{"compound": "CuGePS", "space_group": "R3m, #160", "method": "PET-OMAD-S (machine-learned potential)", "lowest optical-branch frequency at the BZ center (negative for an imaginary mode) [1/cm]": 66.21, "Tr(κL)/3 at room temperature [W m⁻¹ K⁻¹]": 17.78, "lattice thermal conductivity perpendicular to the c axis at room temperature [W m⁻¹ K⁻¹]": 18.15, "c-axis κ_lat at room temperature [W m⁻¹ K⁻¹]": 17.03, "mean phonon thermal conductivity κph at room temperature, excluding phonon-isotope scattering [W m⁻¹ K⁻¹]": 18.46}